* Zr3Se4 [P63/m]: r²SCAN+rVV10 single-crystal elastic constant C11 100 GPa, single-crystal elastic constant C12 41.3 GPa, single-crystal elastic constant C13 43.4 GPa, single-crystal elastic constant C33 124 GPa, single-crystal elastic constant C44 49.5 GPa
* lithium metaniobate (LiNbO₃) [P4mm]: DFT (r2SCAN) single-crystal elastic constant C11 285 GPa, single-crystal elastic constant C12 52.9 GPa, single-crystal elastic constant C13 72.3 GPa, single-crystal elastic constant C33 119 GPa, single-crystal elastic constant C44 37.1 GPa, single-crystal elastic constant C66 97.6 GPa
* tantalum diantimonide (TaSb₂) [C2/m]: DFT (r2SCAN) single-crystal elastic constant C44 105 GPa, single-crystal elastic constant C55 76.7 GPa, single-crystal elastic constant C66 69.1 GPa, single-crystal elastic constant C15 5.5 GPa, single-crystal elastic constant C25 14.6 GPa, single-crystal elastic constant C35 -10.4 GPa
* Mg8RhZn2 [C2/m]: DFT (r2SCAN) single-crystal elastic constant C44 39.8 GPa, single-crystal elastic constant C55 18.6 GPa, single-crystal elastic constant C66 24.3 GPa, single-crystal elastic constant C15 -7.2 GPa, single-crystal elastic constant C25 0.0 GPa, single-crystal elastic constant C35 8.8 GPa
* Y3CuGa3Ge2 [P-62m]: DFT (r2SCAN) single-crystal elastic constant C11 124 GPa, single-crystal elastic constant C12 64.7 GPa, single-crystal elastic constant C13 54.9 GPa, single-crystal elastic constant C33 170 GPa, single-crystal elastic constant C44 65.3 GPa
* Ni₃In₄ [C2/m]: DFT (r2SCAN) single-crystal elastic constant C44 48.0 GPa, single-crystal elastic constant C55 46.0 GPa, single-crystal elastic constant C66 30.5 GPa, single-crystal elastic constant C15 -20.8 GPa, single-crystal elastic constant C25 11.1 GPa, single-crystal elastic constant C35 -10.2 GPa
* TlLuGeS₃ [P2₁/m]: r²SCAN+rVV10 single-crystal elastic constant C44 25.5 GPa, single-crystal elastic constant C55 12.7 GPa, single-crystal elastic constant C66 22.2 GPa, single-crystal elastic constant C15 0.8 GPa, single-crystal elastic constant C25 1.1 GPa, single-crystal elastic constant C35 3.9 GPa
* Na4SnO3 [Cc]: DFT (r2SCAN) single-crystal elastic constant C46 -0.3 GPa
* Cu2MoSe4 [P-42m]: r²SCAN+rVV10 single-crystal elastic constant C11 98.3 GPa, single-crystal elastic constant C12 14.8 GPa, single-crystal elastic constant C13 9.5 GPa, single-crystal elastic constant C33 29.7 GPa, single-crystal elastic constant C44 9.1 GPa, single-crystal elastic constant C66 20.0 GPa
* Fe3Co2Ir3 [Pmmm]: DFT (r2SCAN) single-crystal elastic constant C11 383 GPa, single-crystal elastic constant C12 94.4 GPa, single-crystal elastic constant C13 214 GPa, single-crystal elastic constant C22 381 GPa, single-crystal elastic constant C23 235 GPa, single-crystal elastic constant C33 260 GPa
* HfTeS4 [C2/m]: r²SCAN+rVV10 single-crystal elastic constant C46 -14.9 GPa
* Bi₃InTe₆ [R3m]: r²SCAN+rVV10 single-crystal elastic constant C11 58.4 GPa, single-crystal elastic constant C12 31.9 GPa, single-crystal elastic constant C13 18.7 GPa, single-crystal elastic constant C33 32.3 GPa, single-crystal elastic constant C44 7.2 GPa, single-crystal elastic constant C14 -2.6 GPa
* Cr2N [P2/c]: DFT (r2SCAN) single-crystal elastic constant C44 148 GPa, single-crystal elastic constant C55 66.1 GPa, single-crystal elastic constant C66 118 GPa, single-crystal elastic constant C15 -11.9 GPa, single-crystal elastic constant C25 -23.7 GPa, single-crystal elastic constant C35 11.8 GPa
* Cr(SeO3)2 [P21/c]: r²SCAN+U single-crystal elastic constant C44 54.9 GPa, single-crystal elastic constant C55 34.6 GPa, single-crystal elastic constant C66 21.3 GPa, single-crystal elastic constant C15 3.2 GPa, single-crystal elastic constant C25 3.9 GPa, single-crystal elastic constant C35 4.1 GPa
* Ba₆Co₂₅S₂₇ [P-1]: DFT (r2SCAN) single-crystal elastic constant C24 -0.5 GPa, single-crystal elastic constant C25 0.0 GPa, single-crystal elastic constant C26 -2.7 GPa, single-crystal elastic constant C34 -0.5 GPa, single-crystal elastic constant C35 -2.1 GPa, single-crystal elastic constant C36 -0.3 GPa
* BaZn(SeO₄)₂ [R-3]: DFT (r2SCAN) single-crystal elastic constant C15 -1.7 GPa
* cubic Laves phase ScAl₂: DFT (r2SCAN) single-crystal elastic constant C11 208 GPa, single-crystal elastic constant C12 38.8 GPa, single-crystal elastic constant C44 75.6 GPa
* LaGeBO5 [P31]: DFT (r2SCAN) single-crystal elastic constant C15 -0.5 GPa
* CuMnP₂O₇ [C2]: r²SCAN+U (remark: elastically unstable) single-crystal elastic constant C46 -26.9 GPa
* Cu6InSn [Pmm2]: DFT (r2SCAN) single-crystal elastic constant C44 33.2 GPa, single-crystal elastic constant C55 52.9 GPa, single-crystal elastic constant C66 54.2 GPa
* Pd₅Au₂Ga [I4/mmm]: DFT (r2SCAN) single-crystal elastic constant C11 196 GPa, single-crystal elastic constant C12 149 GPa, single-crystal elastic constant C13 166 GPa, single-crystal elastic constant C33 198 GPa, single-crystal elastic constant C44 76.7 GPa, single-crystal elastic constant C66 37.5 GPa
* MnFe₂SnC [C2/m]: DFT (r2SCAN) single-crystal elastic constant C44 62.6 GPa, single-crystal elastic constant C55 69.6 GPa, single-crystal elastic constant C66 88.6 GPa, single-crystal elastic constant C15 8.6 GPa, single-crystal elastic constant C25 7.1 GPa, single-crystal elastic constant C35 5.4 GPa
* Ni3TiSe2S2 [Cmm2]: DFT (r2SCAN) single-crystal elastic constant C44 15.6 GPa, single-crystal elastic constant C55 21.8 GPa, single-crystal elastic constant C66 28.7 GPa
* C₆H₄CsNO₃ [P2₁/c]: r²SCAN+rVV10 single-crystal elastic constant C46 0.5 GPa